Computed values

At the DFT (PBEsol) level, MgHfNiZn (space group F-43m) shows a bulk modulus K of 117 GPa.
At the r2SCAN meta-GGA level, As$_{3}$Pd$_{4}$SnSr$_{2}$ (space group P$\bar{4}$m2) shows a plasma frequency of 4.31 eV, a root mean square (RMS) electron velocity on the Fermi surface of 5.27 ×10⁵ m/s, a resistivity–mean free path product (ρλ) of 14.6 ×10⁻¹⁶ Ω m², a smallest principal plasma frequency of 3.69 eV, a largest principal plasma frequency of 4.59 eV and a resistivity × MFP along the best axis of 13.1 ×10⁻¹⁶ Ω m².